Simulation summary

W60Zr26Ta14 amorphous alloy was studied in r²SCAN (remark: a learned potential made the glass), where its mass density (ρ) equals 14.4 g/cc.
Within r²SCAN+U, rhombohedral nickel manganese oxide Ni3MnO6 (space group R3) is found to have an incompressibility of 211 GPa.
orthorhombic barium samarium oxide BaSm2O4 (space group Pnma) was studied in r²SCAN, where its incompressibility equals 113 GPa.
MgBe3Te4 (space group P-43m) was studied in HSE, where its computed energy band gap equals 2.79 eV.
orthorhombic sodium beryllium selenide Na2BeSe2 (space group Ibam) (at a temperature of 300 K) was studied in r²SCAN, where its lattice thermal conductivity κL in the a direction equals 1.8 W/(m K), its lattice thermal conductivity κl in the b direction equals 1.4 W/(m K) and its lattice thermal conductivity κl in the c direction equals 2.5 W/(m K).
Within GGA-PBEsol, cubic indium niobium fluoride InNbF6 (space group Fm-3m) is found to have a formation energy from the elements of -2.81 eV atom⁻¹.
orthorhombic MgZn2S2Te (space group Imm2) (uniaxially strained by -1.6% along [100]) was studied in GGA-PBEsol, where its min. optical phonon freq. at Γ (imag. as negative) equals 53.17 cm⁻¹, its direction-averaged lattice contribution to the thermal conductivity at room temperature equals 8.148 W/(m K) and its κl,avg (300 K, no isotope scattering) equals 8.457 W/(m K).
Within r²SCAN+U, cubic lithium barium plutonium oxide LiBa2PuO6 (space group Fm-3m) is found to have a total magnetic moment per atom of 0.00 μB per atom.